Y2TeSe2 (Immm), Fe on Y's site | r2SCAN+rVV10 with HSE06 band edges | emission width at 300 K (electron capture at charge 0): 0.30 eV
cubic Fr2I6Th (Fm-3m, no. 225) | r2SCAN+rVV10 | energy above hull: 0.0 meV/atom | density: 5.54 g/cm³ | formation energy with spin-orbit coupling: -1.613 eV/atom
FeAl6(100) [Cmcm]/Zn2SnO4(100) [Imma] [spinel (110)] interface | r2SCAN+rVV10 with HSE06 band edges (remark: this method failed a lab check: a barrier's change between two metals on one substrate) | electron barrier: -0.149 eV | hole barrier: 2.97 eV
orthorhombic Co2GeNSr (Cmcm, no. 63) | r2SCAN | magnetic moment: 0.00 μB per atom
Au3Sb2 (R-3m) | r2SCAN | interband ε2 (0.5 eV): 103 | interband ε2 (0.75 eV): 89 | interband ε2 (1 eV): 61 | interband ε2 (1.25 eV): 44 | interband ε2 (1.5 eV): 35 | interband ε2 (2 eV): 22
orthorhombic AuCa6In5 (Cmmm, no. 65) | r2SCAN | colour CIELAB (L*): 81 | colour CIELAB (a*): 3 | colour CIELAB (b*): 5 | colour CIELAB (C*): 6
orthorhombic Cs2PdS2 (Cmc2_1, no. 36) | r2SCAN+D3(BJ) | volume: 29.6 Å³ per atom
Ca5AuGa2 (I4/mcm) | r2SCAN | width of hyperbolic range: 0.00 eV | mean interband ε2 from 800 to 2500 nm: 32
trigonal AgCr2GaO8 (P-3, no. 147) | r2SCAN | mean Bader charge (Ag): 0.82 e | mean Bader charge (Ga): 2.12 e | mean Bader charge (Cr): 2.23 e | mean Bader charge (O): -0.92 e
monoclinic ordered GeTe0.5S0.5 (P2_1/m, no. 11) | r2SCAN | density: 5.01 g/cm³ | energy above competing phases: 106 meV/atom | cohesive energy: 3.32 eV/atom
monoclinic MnNa2O2 (C2/c, no. 15) | r2SCAN+U | distance to the next valence band of its spin: 0.00 eV
hexagonal CuMg14Y (P-6m2, no. 187) | r2SCAN | interband ε2 (0.5 eV): 163 | interband ε2 (0.75 eV): 119 | interband ε2 (1 eV): 66 | interband ε2 (1.25 eV): 40 | interband ε2 (1.5 eV): 24 | interband ε2 (2 eV): 13
trigonal Cd5Se4Te2Zn (P3m1, no. 156) | HSE06 | calculated smallest direct gap: 0.855 eV
Sr2Ta2O7(010) [Cmcm]/Sb2Se3(100) [Pnma] | r2SCAN+rVV10 | work of separation: 0.322 J/m² | shortest distance across: 2.80 Å | interface dipole: 0.148 eV
monoclinic CrP4V3 (Pm, no. 6), +2% biaxial strain parallel to (001), zero out-of-plane strain | HSEsol | calculated band gap: 0.00 eV
rhombohedral Pb2PoS (R-3m, no. 166) | r2SCAN+rVV10 | band centre from the valence band top (filled shells, S 3p): -2.62 eV